[DFT-r2SCAN] inverse Heusler Mn2NiGa in F-43m: real part of the relative permittivity at 633 nm = 5.0, imaginary dielectric function ε2(633 nm) = 14
[DFT-r2SCAN] orthorhombic Sc2ReB6 (scandium rhenium boride) in Pbam, orthorhombic: real part of the relative permittivity at 633 nm = 7.7, imaginary dielectric function ε2(633 nm) = 18
[DFT-r2SCAN] trigonal Hf10Ga6N (hafnium gallium nitride) in P-31m, trigonal: real part of the relative permittivity at 633 nm = 4.6, imaginary dielectric function ε2(633 nm) = 17
[r2SCAN+rVV10] tetragonal Ba10Sb4O3 in I4/mmm, tetragonal: real part of the relative permittivity at 633 nm = 8.0, imaginary dielectric function ε2(633 nm) = 2.3
[DFT-r2SCAN] tetragonal Zr-Au compound Zr2Au in I4/mmm, tetragonal: real part of the relative permittivity at 633 nm = -0.76, imaginary dielectric function ε2(633 nm) = 27
[DFT-r2SCAN] trigonal Sc-Ag-Au-Al compound ScAgAu2Al2 in P-3m1, trigonal: real part of the relative permittivity at 633 nm = -6.2, imaginary dielectric function ε2(633 nm) = 17
[DFT-r2SCAN] orthorhombic Zr-In-Bi compound Zr6InBi in Amm2, orthorhombic: real part of the relative permittivity at 633 nm = 2.8, imaginary dielectric function ε2(633 nm) = 22
[DFT-r2SCAN] orthorhombic Sc2ZrNi4Ge4 (scandium zirconium nickel germanide) in Immm, orthorhombic: real part of the relative permittivity at 633 nm = 6.7, imaginary dielectric function ε2(633 nm) = 19
[DFT-r2SCAN] orthorhombic Pd-Pt-Al compound Pd5PtAl6 in Immm, orthorhombic: real part of the relative permittivity at 633 nm = -7.1, imaginary dielectric function ε2(633 nm) = 1.7
[DFT-r2SCAN] cubic Hf-Ta-Mo-Ir compound HfTaMoIr in F-43m, cubic: real part of the relative permittivity at 633 nm = 9.2, imaginary dielectric function ε2(633 nm) = 30
[DFT-r2SCAN] tetragonal Y2Ru5GeB2 in P4/mbm, tetragonal: real part of the relative permittivity at 633 nm = 3.3, imaginary dielectric function ε2(633 nm) = 14
[DFT-r2SCAN] MgAu2Zn in P4/mmm: real part of the relative permittivity at 633 nm = -21, imaginary dielectric function ε2(633 nm) = 25
[DFT-r2SCAN] tetragonal Mg-Au-Zn compound Mg5AuZn4 in P4/mmm, tetragonal: real part of the relative permittivity at 633 nm = -31, imaginary dielectric function ε2(633 nm) = 10
[DFT-r2SCAN] orthorhombic La2Pd3Ge (lanthanum palladium germanide) in Fmmm, orthorhombic: real part of the relative permittivity at 633 nm = -1.7, imaginary dielectric function ε2(633 nm) = 14
[DFT-r2SCAN] rhombohedral Li-Au-Al-Sn compound Li2Au4AlSn in R-3m, rhombohedral: real part of the relative permittivity at 633 nm = -13, imaginary dielectric function ε2(633 nm) = 24
[DFT-r2SCAN] BaMg4AuZn2 in R-3m: real part of the relative permittivity at 633 nm = -11, imaginary dielectric function ε2(633 nm) = 25
[DFT-r2SCAN] orthorhombic Ta-Rh-Pt compound Ta2RhPt in Cmmm, orthorhombic: real part of the relative permittivity at 633 nm = 4.0, imaginary dielectric function ε2(633 nm) = 32
[DFT-r2SCAN] tetragonal Zr-Ru-Pt compound Zr6RuPt in I4/mmm, tetragonal: real part of the relative permittivity at 633 nm = -7.3, imaginary dielectric function ε2(633 nm) = 27
[DFT-r2SCAN] CrFe4Co in P4/mmm: real part of the relative permittivity at 633 nm = 3.3, imaginary dielectric function ε2(633 nm) = 25
[DFT-r2SCAN] tetragonal Ta-Cr-Ir compound TaCrIr2 in P4/mmm, tetragonal: real part of the relative permittivity at 633 nm = 19, imaginary dielectric function ε2(633 nm) = 29
[DFT-r2SCAN] tetragonal Ba2Pt4AgAs3 (barium platinum silver arsenide) in P-4m2, tetragonal: real part of the relative permittivity at 633 nm = 2.9, imaginary dielectric function ε2(633 nm) = 15
[DFT-r2SCAN] cubic Ti-Ni-Pt-Al compound TiNiPtAl in F-43m, cubic: real part of the relative permittivity at 633 nm = 12, imaginary dielectric function ε2(633 nm) = 14
[DFT-r2SCAN] tetragonal MoGeSi in P4/nmm, tetragonal: real part of the relative permittivity at 633 nm = 23, imaginary dielectric function ε2(633 nm) = 11
[DFT-r2SCAN] tetragonal BaNiIrGe2 (barium nickel iridium germanide) in I-4m2, tetragonal: real part of the relative permittivity at 633 nm = -4.0, imaginary dielectric function ε2(633 nm) = 16
[DFT-r2SCAN] orthorhombic Ni5Ga3Si2 (nickel gallium silicide) in Cmcm, orthorhombic: real part of the relative permittivity at 633 nm = -0.33, imaginary dielectric function ε2(633 nm) = 12
[DFT-r2SCAN] Sr2AuZn3Ge4 in P-4m2: real part of the relative permittivity at 633 nm = 4.7, imaginary dielectric function ε2(633 nm) = 14
[DFT-r2SCAN] orthorhombic Ca-Au-In compound CaAuIn4 in Pmma, orthorhombic: real part of the relative permittivity at 633 nm = -13, imaginary dielectric function ε2(633 nm) = 24
[DFT-r2SCAN] hexagonal La-Ni-Ga compound LaNi6Ga4 in P-6m2, hexagonal: real part of the relative permittivity at 633 nm = -6.0, imaginary dielectric function ε2(633 nm) = 19
[r2SCAN+rVV10] InBi in F-43m: real part of the relative permittivity at 633 nm = 5.7, imaginary dielectric function ε2(633 nm) = 13
[DFT-r2SCAN] orthorhombic Zn-Ga compound Zn5Ga3 in Cmmm, orthorhombic: real part of the relative permittivity at 633 nm = -35, imaginary dielectric function ε2(633 nm) = 29
[DFT-r2SCAN] monoclinic Ca-Mg-Cu compound Ca4Mg3Cu2 in C2/m, monoclinic: real part of the relative permittivity at 633 nm = -10, imaginary dielectric function ε2(633 nm) = 6.6
[DFT-r2SCAN] orthorhombic Ca-Au-In compound Ca6AuIn5 in Cmmm, orthorhombic: real part of the relative permittivity at 633 nm = -8.4, imaginary dielectric function ε2(633 nm) = 12